Computed values

crystal, symmetry, system, method, remark, result, measured
GeSi13, Cm, -0.8% uniaxial strain along [010], r2SCAN, -, calculated Eg (direct) 0.906 eV, -
AlN3P3Sb5, No. 156, -, r2SCAN, -, calculated Eg (direct) 0.572 eV, -
AsBaCu, No. 109, -, PBEsol, doubtful: the gap is so narrow that the bands may be crossed or inverted, calculated Eg (direct) 0.157 eV, -
ordered Zr3Mo0.5W0.5N6, No. 8, "ε_[010] = +1.5%, uniaxial", HSE06, -, calculated Eg (direct) 2.764 eV, -
AgAl2AuS4, No. 17, at the lattice parameters of AgAuGa2S4, PBEsol, -, calculated Eg (direct) 1.185 eV, -
Cl2HK, No. 140, -, DD-PBE0, -, calculated Eg (direct) 8.805 eV, -
GaAl3P2As2, Pmm2, at 4.5 GPa, r2SCAN50, -, calculated Eg (direct) 4.099 eV, -
stannite Cu2SiTe4Zn, No. 121, -, LDA, -, calculated Eg (direct) 0.178 eV, band gap = 1.47 eV (tetragonal)
Mg2CdZn2Se5, I-4m2, -, WC, -, calculated Eg (direct) 1.648 eV, -
C2H2N2S2, No. 61, external pressure of 1.5 GPa, GW (G0W0 from r2SCAN), -, calculated Eg (direct) 4.851 eV, -
C10H6I2N2O4, No. 2, -, HSE06+D3, -, calculated Eg (direct) 2.198 eV, -
KRbTeZn, No. 216, at the lattice parameters of RbKHgTe, HSE06, -, calculated Eg (direct) 2.271 eV; hole effective mass mh* harmonically averaged over directions 0.577 mₑ; G_VRH 7.85 GPa; E_Hill 19.39 GPa; C11 20.15 GPa; C12 8.23 GPa, -
CsCuS, No. 63, -, HSE06, -, calculated Eg (direct) 2.722 eV, -
scheelite CaO4W, -, -, HSE06, -, calculated Eg (direct) 5.594 eV; median photon energy of the optical transitions 10.08 eV, -
Sc2CdSe4, Fd-3m, -, DSH, -, calculated Eg (direct) 1.797 eV, -
H4Hf4I4SeTe3, No. 160, -, PBE0, -, calculated Eg (direct) 3.344 eV, -
GaIO6Pb, No. 149, -, DD-r2SCANH, -, calculated Eg (direct) 4.424 eV, -
SeO2, P42/mbc, +6.75% shear strain between [110] and [001], B3LYP, -, calculated Eg (direct) 5.583 eV; median photon energy of the optical transitions 8.936 eV, -
CaClSTl, No. 160, -, LDA, -, calculated Eg (direct) 2.752 eV, -
F5Pb2Tl, No. 139, -, LDA, -, calculated Eg (direct) 3.420 eV, -
MgTe3Zn2, No. 44, -, HSE06, -, calculated Eg (direct) 2.456 eV, -
ordered Sc0.6Ga0.4N, No. 166, at the lattice parameters of Sc3In2N5, r2SCAN0, -, calculated Eg (direct) 3.817 eV, -
ordered SrTe0.25Se0.75, No. 123, -, r2SCAN-L, -, calculated Eg (direct) 2.288 eV, -
SnGeSe4, P21/m, "sheet, 2 layers", HSE03, -, calculated Eg (direct) 0.788 eV, -